Crystal & Symmetry & Case & Theory & Remark & Result \\
\hline
MgCoBO$_{4}$ & Pnma, orthorhombic & - & r²SCAN+U & - & slope of E$_{g}$ versus pressure 16.1 meV/GPa; calculated dE_g/d ln V -3.00 eV; calculated volume deformation potential of the minimum direct band gap -3.13 eV; bulk modulus 186 GPa \\
ZnSnSbAs & Cc & interstitial H, in the growth that favours it most & r²SCAN+rVV10 with HSE06 band edges & further charges may be stable & formation energy E$_{f}$ of the defect with charge +1 for a Fermi level at the top of the valence band 1.41 eV; formation energy E$_{f}$ of the defect with charge -1 for a Fermi level at the top of the valence band 2.27 eV \\